Calculated properties

Cu1 Fe2 Ge2 in Pmma by r2SCAN → unit cell volume 135.1 Å³, number of formula units Z 2
Ce1 Hf1 O4 in C2/c by SevenNet-0 (machine-learned potential) → unit cell volume (24 atoms) 311.0 Å³
Po1 Zr1 in P63/mmc by r2SCAN+SOC → unit-cell volume (4 atoms) 106.0 Å³
Pb3SeTe2 in P-3m1 by MS2 → volume of the conventional unit cell 190.2 Å³, number of formula units Z 1, volume per atom 31.70 Å³
As1 Bi1 Mg2 O6 in Cmcm by HSE06 → unit cell volume (40 atoms) 526.4 Å³, volume per atom 13.16 Å³
TaV5CrGa in Pmm2 by MACE-MPA-0 (machine-learned potential) → volume of the unit cell 111.5 Å³, number of formula units Z 1, volume per atom 13.94 Å³
Ag1 Cu8 Ge3 Hg4 S8 Te8 in Imm2 by r2SCAN → unit cell volume 1549 Å³, number of formula units Z 2
BaTm2O4 in Cmcm by r2SCAN → unit-cell volume 423.4 Å³, number of atoms in the cell 28, volume per atom 15.12 Å³